Simulation summary

According to HSE06 with spin–orbit coupling, 2H-LiNbS2 (space group P63/mmc) has a Seebeck coefficient along a at zero doping and T = 600 K of 86 μV K⁻¹ and a Seebeck coefficient along a at zero doping and T = 900 K of 68 μV K⁻¹.

At the HSE06 with spin–orbit coupling level, In2SeS (space group R3m) shows a Seebeck coefficient along a at zero doping and T = 300 K of -715 μV K⁻¹, a Seebeck coefficient along a at zero doping and T = 600 K of -409 μV K⁻¹, a Seebeck coefficient along a at zero doping and T = 900 K of -307 μV K⁻¹, a Seebeck coefficient along c at zero doping and T = 300 K of 479 μV K⁻¹, a Seebeck coefficient along c at zero doping and T = 600 K of 275 μV K⁻¹ and a Seebeck coefficient along c at zero doping and T = 900 K of 174 μV K⁻¹.

According to r2SCAN with spin–orbit coupling, CdHg2SeS2 (space group Cmc21) (remark: The undoped crystal's own electrons and holes change the coefficient by 10 μV/K or more up to 10¹⁹ per cm³ at 600 K and up to 10²⁰ at 900 K, and the second set's often at heavier doping and lower temperature too. Those values, of which some even have their sign reversed, hang on the gap, and on giving electrons and holes the same relaxation time. r2SCAN usually makes a gap too narrow. HSE06 gives these bands a gap of 0.79 eV) has a Seebeck coefficient along c at zero doping and T = 300 K of -412 μV K⁻¹, a Seebeck coefficient along c at zero doping and T = 600 K of -202 μV K⁻¹ and a Seebeck coefficient along c at zero doping and T = 900 K of -143 μV K⁻¹.

At the HSE06 with spin–orbit coupling level, TiAg2BaSe3S (space group P1) shows a thermoelectric power of the undoped crystal along its lowest-resistivity direction at 900 K of 510 μV K⁻¹, a Seebeck coefficient S of the undoped material at 900 K along the axis of second-highest conductivity of 584 μV K⁻¹ and an intrinsic Seebeck coefficient along the least conductive principal axis at 900 K of 461 μV K⁻¹.

According to r2SCAN with spin–orbit coupling, CdHg2Te3 (space group Cc) (remark: The undoped crystal's own electrons and holes change the coefficient by 10 μV/K or more up to 10¹⁹ per cm³ at 300 K, up to 10¹⁹ at 600 K and up to 10²⁰ at 900 K, and the second set's often at heavier doping and lower temperature too. Those values, of which some even have their sign reversed, hang on the gap, and on giving electrons and holes the same relaxation time. r2SCAN can close a real gap. HSE06 gives these bands a gap of 0.18 eV) has an intrinsic thermopower at 300 K of -67 μV K⁻¹, an intrinsic thermopower at 600 K of -63 μV K⁻¹ and an intrinsic thermopower at 900 K of -57 μV K⁻¹.

At the r2SCAN with spin–orbit coupling level, InPSe3S (space group P1) shows an intrinsic thermopower at 900 K of -286 μV K⁻¹.

According to HSE06 with spin–orbit coupling, ScCuBaTe3 (space group Cmcm) has a Seebeck coefficient along c at zero doping and T = 300 K of 584 μV K⁻¹, a Seebeck coefficient along c at zero doping and T = 600 K of 319 μV K⁻¹ and a Seebeck coefficient along c at zero doping and T = 900 K of 248 μV K⁻¹.

At the r2SCAN with spin–orbit coupling level, ordered Mg0.5Zn0.5SnAs2 (space group I-4) (remark: The undoped crystal's own electrons and holes change the coefficient by 10 μV/K or more up to 10¹⁹ per cm³ at 900 K, and the second set's often at heavier doping and lower temperature too. Those values hang on the gap, and on giving electrons and holes the same relaxation time. r2SCAN usually makes a gap too narrow. HSE06 gives these bands a gap of 0.93 eV) shows an intrinsic thermopower at 300 K of -749 μV K⁻¹, an intrinsic thermopower at 600 K of -355 μV K⁻¹ and an intrinsic thermopower at 900 K of -229 μV K⁻¹.

According to r2SCAN with spin–orbit coupling, Sr2PtO3 (space group Immm) (remark: The undoped crystal's own electrons and holes change the coefficient by 10 μV/K or more up to 10¹⁹ per cm³ at 600 K and up to 10²⁰ at 900 K, and the second set's often at heavier doping and lower temperature too. Those values, of which some even have their sign reversed, hang on the gap, and on giving electrons and holes the same relaxation time. r2SCAN usually makes a gap too narrow. HSE06 gives these bands a gap of 1.98 eV) has a Seebeck coefficient along a at zero doping and T = 600 K of -353 μV K⁻¹, a Seebeck coefficient along a at zero doping and T = 900 K of -315 μV K⁻¹, a Seebeck coefficient along b at zero doping and T = 600 K of -346 μV K⁻¹, a Seebeck coefficient along b at zero doping and T = 900 K of -252 μV K⁻¹, a Seebeck coefficient along c at zero doping and T = 600 K of -198 μV K⁻¹ and a Seebeck coefficient along c at zero doping and T = 900 K of -32 μV K⁻¹.

At the r2SCAN with spin–orbit coupling level, Al2Sr3Ge2 (space group Immm) (remark: The undoped crystal's own electrons and holes change the coefficient by 10 μV/K or more up to 10²¹ per cm³ at 300 K, up to 10²¹ at 600 K and up to 10²¹ at 900 K, and the second set's often at heavier doping and lower temperature too. Those values, of which some even have their sign reversed, hang on the overlap, and on giving electrons and holes the same relaxation time. r2SCAN can close a real gap. HSE06 gives these bands no gap) shows a Seebeck coefficient along a at zero doping and T = 300 K of -9 μV K⁻¹, a Seebeck coefficient along a at zero doping and T = 600 K of -17 μV K⁻¹, a Seebeck coefficient along a at zero doping and T = 900 K of -24 μV K⁻¹, a Seebeck coefficient along b at zero doping and T = 300 K of 7 μV K⁻¹, a Seebeck coefficient along b at zero doping and T = 600 K of 12 μV K⁻¹ and a Seebeck coefficient along b at zero doping and T = 900 K of 14 μV K⁻¹.

At the r2SCAN with spin–orbit coupling level, SrCu2SiSe4 (space group I222) (remark: The undoped crystal's own electrons and holes change the coefficient by 10 μV/K or more up to 10¹⁸ per cm³ at 900 K, and the second set's often at heavier doping and lower temperature too. Those values hang on the gap, and on giving electrons and holes the same relaxation time. r2SCAN usually makes a gap too narrow. HSE06 gives these bands a gap of 1.31 eV) shows a Seebeck coefficient along a at zero doping and T = 300 K of -327 μV K⁻¹, a Seebeck coefficient along a at zero doping and T = 600 K of -181 μV K⁻¹, a Seebeck coefficient along a at zero doping and T = 900 K of -138 μV K⁻¹, a Seebeck coefficient along b at zero doping and T = 300 K of 357 μV K⁻¹, a Seebeck coefficient along b at zero doping and T = 600 K of 199 μV K⁻¹ and a Seebeck coefficient along b at zero doping and T = 900 K of 142 μV K⁻¹.

At the r2SCAN with spin–orbit coupling level, In2GeSe (space group I-42d) (remark: The undoped crystal's own electrons and holes change the coefficient by 10 μV/K or more up to 10¹⁸ per cm³ at 300 K, up to 10¹⁹ at 600 K and up to 10²⁰ at 900 K, and the second set's often at heavier doping and lower temperature too. Those values, of which some even have their sign reversed, hang on the gap, and on giving electrons and holes the same relaxation time. r2SCAN usually makes a gap too narrow. HSE06 gives these bands a gap of 0.43 eV) shows a Seebeck coefficient along a at zero doping and T = 300 K of -200 μV K⁻¹, a Seebeck coefficient along a at zero doping and T = 600 K of -110 μV K⁻¹, a Seebeck coefficient along a at zero doping and T = 900 K of -89 μV K⁻¹, a Seebeck coefficient along c at zero doping and T = 300 K of -199 μV K⁻¹, a Seebeck coefficient along c at zero doping and T = 600 K of -110 μV K⁻¹ and a Seebeck coefficient along c at zero doping and T = 900 K of -86 μV K⁻¹.

According to r2SCAN with spin–orbit coupling, Bi2Ba2S5 (space group C2/m) (remark: The undoped crystal's own electrons and holes change the coefficient by 10 μV/K or more up to 10¹⁸ per cm³ at 900 K, and the second set's often at heavier doping and lower temperature too. Those values hang on the gap, and on giving electrons and holes the same relaxation time. r2SCAN usually makes a gap too narrow. HSE06 gives these bands a gap of 1.28 eV) has a thermoelectric power of the undoped crystal along its lowest-resistivity direction at 600 K of 383 μV K⁻¹, a thermoelectric power of the undoped crystal along its lowest-resistivity direction at 900 K of 345 μV K⁻¹, a Seebeck coefficient S of the undoped material at 600 K along the axis of second-highest conductivity of 32 μV K⁻¹, a Seebeck coefficient S of the undoped material at 900 K along the axis of second-highest conductivity of 43 μV K⁻¹, an intrinsic Seebeck coefficient along the least conductive principal axis at 600 K of -806 μV K⁻¹ and an intrinsic Seebeck coefficient along the least conductive principal axis at 900 K of -563 μV K⁻¹.

At the r2SCAN with spin–orbit coupling level, InCuTeS (space group I212121) (remark: The undoped crystal's own electrons and holes change the coefficient by 10 μV/K or more up to 10¹⁸ per cm³ at 300 K, up to 10¹⁹ at 600 K and up to 10²⁰ at 900 K, and the second set's often at heavier doping and lower temperature too. Those values, of which some even have their sign reversed, hang on the gap, and on giving electrons and holes the same relaxation time. r2SCAN usually makes a gap too narrow. HSE06 gives these bands a gap of 0.71 eV) shows a Seebeck coefficient along a at zero doping and T = 300 K of -201 μV K⁻¹, a Seebeck coefficient along a at zero doping and T = 600 K of -117 μV K⁻¹, a Seebeck coefficient along a at zero doping and T = 900 K of -85 μV K⁻¹, a Seebeck coefficient along b at zero doping and T = 300 K of -223 μV K⁻¹, a Seebeck coefficient along b at zero doping and T = 600 K of -122 μV K⁻¹ and a Seebeck coefficient along b at zero doping and T = 900 K of -90 μV K⁻¹.

At the r2SCAN with spin–orbit coupling level, Sr2Sb2O2Te3 (space group C2/m) (remark: The undoped crystal's own electrons and holes change the coefficient by 10 μV/K or more up to 10¹⁹ per cm³ at 600 K and up to 10¹⁹ at 900 K, and the second set's often at heavier doping and lower temperature too. Those values hang on the gap, and on giving electrons and holes the same relaxation time. r2SCAN usually makes a gap too narrow. HSE06 gives these bands a gap of 0.53 eV) shows a Seebeck coefficient S of the undoped material at 600 K along the axis of second-highest conductivity of 49 μV K⁻¹.

At the r2SCAN with spin–orbit coupling level, ordered Ba0.5Sr0.5AgP (space group P-3m1) (remark: The undoped crystal's own electrons and holes change the coefficient by 10 μV/K or more up to 10¹⁹ per cm³ at 600 K and up to 10¹⁹ at 900 K, and the second set's often at heavier doping and lower temperature too. Those values hang on the gap, and on giving electrons and holes the same relaxation time. r2SCAN usually makes a gap too narrow. HSE06 gives these bands a gap of 0.72 eV) shows a Seebeck coefficient along a at zero doping and T = 300 K of 331 μV K⁻¹, a Seebeck coefficient along a at zero doping and T = 600 K of 180 μV K⁻¹, a Seebeck coefficient along a at zero doping and T = 900 K of 128 μV K⁻¹, a Seebeck coefficient along c at zero doping and T = 300 K of 596 μV K⁻¹, a Seebeck coefficient along c at zero doping and T = 600 K of 313 μV K⁻¹ and a Seebeck coefficient along c at zero doping and T = 900 K of 196 μV K⁻¹.

According to r2SCAN with spin–orbit coupling, Cu2HfTe3 (space group C2/m) (remark: The undoped crystal's own electrons and holes change the coefficient by 10 μV/K or more up to 10¹⁹ per cm³ at 300 K, up to 10¹⁹ at 600 K and up to 10²⁰ at 900 K, and the second set's often at heavier doping and lower temperature too. Those values, of which some even have their sign reversed, hang on the gap, and on giving electrons and holes the same relaxation time. r2SCAN usually makes a gap too narrow. HSE06 gives these bands a gap of 0.41 eV) has a thermoelectric power of the undoped crystal along its lowest-resistivity direction at 300 K of 49 μV K⁻¹, a thermoelectric power of the undoped crystal along its lowest-resistivity direction at 900 K of -30 μV K⁻¹, a Seebeck coefficient S of the undoped material at 300 K along the axis of second-highest conductivity of 150 μV K⁻¹ and a Seebeck coefficient S of the undoped material at 600 K along the axis of second-highest conductivity of 9 μV K⁻¹.

According to r2SCAN with spin–orbit coupling, TaBa2O3N (space group Cmcm) has a Seebeck coefficient along a at zero doping and T = 900 K of -591 μV K⁻¹, a Seebeck coefficient along b at zero doping and T = 900 K of -395 μV K⁻¹ and a Seebeck coefficient along c at zero doping and T = 900 K of -187 μV K⁻¹.

At the HSE06 with spin–orbit coupling level, HfSiSe (space group P4/nmm) shows an intrinsic thermopower at 300 K of -3 μV K⁻¹.

According to r2SCAN with spin–orbit coupling, HfSe2 (space group R-3m) (remark: The undoped crystal's own electrons and holes change the coefficient by 10 μV/K or more up to 10¹⁸ per cm³ at 600 K and up to 10¹⁹ at 900 K, and the second set's often at heavier doping and lower temperature too. Those values hang on the gap, and on giving electrons and holes the same relaxation time. r2SCAN usually makes a gap too narrow. HSE06 gives these bands a gap of 0.83 eV) has an intrinsic thermopower at 300 K of 93 μV K⁻¹, an intrinsic thermopower at 600 K of -13 μV K⁻¹ and an intrinsic thermopower at 900 K of -46 μV K⁻¹.

According to r2SCAN with spin–orbit coupling, Sr5P4 (space group Cmce) (remark: The undoped crystal's own electrons and holes change the coefficient by 10 μV/K or more up to 10¹⁸ per cm³ at 900 K, and the second set's often at heavier doping and lower temperature too. Those values hang on the gap, and on giving electrons and holes the same relaxation time. r2SCAN usually makes a gap too narrow. HSE06 gives these bands a gap of 1.49 eV) has an intrinsic thermopower at 600 K of 67 μV K⁻¹ and an intrinsic thermopower at 900 K of 1 μV K⁻¹.

At the r2SCAN with spin–orbit coupling level, Sr2GeTe2S2 (space group P21/m) (remark: The undoped crystal's own electrons and holes change the coefficient by 10 μV/K or more up to 10¹⁸ per cm³ at 600 K and up to 10¹⁹ at 900 K, and the second set's often at heavier doping and lower temperature too. Those values hang on the gap, and on giving electrons and holes the same relaxation time. r2SCAN usually makes a gap too narrow. HSE06 gives these bands a gap of 0.99 eV) shows a thermoelectric power of the undoped crystal along its lowest-resistivity direction at 300 K of -803 μV K⁻¹, a thermoelectric power of the undoped crystal along its lowest-resistivity direction at 600 K of -504 μV K⁻¹, a thermoelectric power of the undoped crystal along its lowest-resistivity direction at 900 K of -401 μV K⁻¹, a Seebeck coefficient S of the undoped material at 300 K along the axis of second-highest conductivity of 646 μV K⁻¹, a Seebeck coefficient S of the undoped material at 600 K along the axis of second-highest conductivity of 346 μV K⁻¹ and a Seebeck coefficient S of the undoped material at 900 K along the axis of second-highest conductivity of 244 μV K⁻¹.

At the HSE06 with spin–orbit coupling level, BiAlCdTe (space group R3m) shows an intrinsic thermopower at 300 K of -87 μV K⁻¹, an intrinsic thermopower at 600 K of -70 μV K⁻¹ and an intrinsic thermopower at 900 K of -68 μV K⁻¹.

At the r2SCAN with spin–orbit coupling level, YAsS (space group Pnma) (remark: The undoped crystal's own electrons and holes change the coefficient by 10 μV/K or more up to 10¹⁹ per cm³ at 300 K, up to 10¹⁹ at 600 K and up to 10²⁰ at 900 K, and the second set's often at heavier doping and lower temperature too. Those values, of which some even have their sign reversed, hang on the gap, and on giving electrons and holes the same relaxation time. r2SCAN usually makes a gap too narrow) shows a Seebeck coefficient along c at zero doping and T = 300 K of 9 μV K⁻¹, a Seebeck coefficient along c at zero doping and T = 600 K of -41 μV K⁻¹ and a Seebeck coefficient along c at zero doping and T = 900 K of -61 μV K⁻¹.